Simulation summary

NaYTe2 (R-3m) by r²SCAN+rVV10 => unit cell volume (hexagonal axes, 12 atoms) 373.8 Å³
PbCd2Zn4In8Se20 (P1, triclinic) by r²SCAN+rVV10 => unit cell volume 954.8 Å³, number of formula units Z 1
Ba2LaNbO6 (I4/m, tetragonal) by hybrid DFT (HSE06) => cell volume 320.8 Å³, number of formula units Z 2
MgNb2Rh3 (P4/mmm) by hybrid DFT (HSE06) => unit cell volume 91.46 Å³, number of formula units Z 1, volume per atom 15.24 Å³
GeSn2O3 (P21/m) by DFT (PBEsol) => volume of the unit cell 194.3 Å³, number of formula units Z 2
TiNb5In2 (I4/mmm, tetragonal) by r²SCAN+SOC => volume of the conventional unit cell (Z = 2) 297.9 Å³
Mn2Fe3 (Fmmm, orthorhombic) by MEAM (force field) => unit cell volume 239.2 Å³, number of atoms in the cell 20
Ti8Rh (R-3, rhombohedral) by DFT (PBE) => cell volume (hexagonal axes) 450.4 Å³, number of formula units Z 3, volume per atom 16.68 Å³
BaZrAl8 (C2/m, monoclinic) by DFT (r2SCAN) => unit-cell volume 414.4 Å³, number of atoms in the cell 20
PuPtAu (Imma, orthorhombic) by DFT (PBE) => volume of the unit cell 244.1 Å³, number of atoms in the cell 12
LiLa2O2(AsO4) (P2/c, monoclinic) by DFT (r2SCAN) => unit cell volume 279.8 Å³, number of formula units Z 2
ZrNi2Si2 (I4/mmm) by PET-OMAD-S (machine-learned potential) => cell volume (10 atoms) 134.2 Å³
ScZn5 (F-43m) by hybrid DFT (HSE06) => unit cell volume 392.0 Å³, number of atoms in the cell 24
MoVS3Se (P3m1, trigonal) by PBE+D3(BJ) => unit cell volume (6 atoms) 104.4 Å³
CaFe2Co2 (I4/mmm, tetragonal) by DFT (r2SCAN) => unit cell volume (10 atoms) 154.4 Å³, volume per atom 15.44 Å³
L12 Pd3Fe by CHGNet 0.3.0 (machine-learned potential) => conventional cell volume (Z = 1) 58.47 Å³
Fe3SO6 (R3, rhombohedral) by DFT (r2SCAN) => conventional cell volume (hexagonal axes) 358.3 Å³, number of formula units Z 3
CuMgF4 (C2/m) by r²SCAN+U => unit cell volume 133.9 Å³, number of atoms in the cell 12
MgNiPdIn (F-43m) by DFT (r2SCAN) => unit-cell volume 248.8 Å³, number of atoms in the cell 16
ZrCo2P2 (P-3m1, trigonal) by vdW-DF3-opt2 => unit cell volume 69.47 Å³, number of formula units Z 1, volume per atom 13.89 Å³
TaPt3Zn2 (P4/mmm, tetragonal) by r²SCAN+D3(BJ)-ATM => unit cell volume (Z = 1) 88.39 Å³
B2 AlRh by DFT (PBEsol) => volume of the conventional unit cell 26.27 Å³, number of formula units Z 1, volume per atom 13.13 Å³
CdSiAsP (I2_12_12_1, orthorhombic) by PET-OMAD-S (machine-learned potential) => volume of the unit cell 356.0 Å³, number of formula units Z 4
fcc elemental iron by CHGNet 0.3.0 (machine-learned potential) (remark: not the ground state) => volume of the unit cell 42.72 Å³, number of atoms in the cell 4, volume per atom 10.68 Å³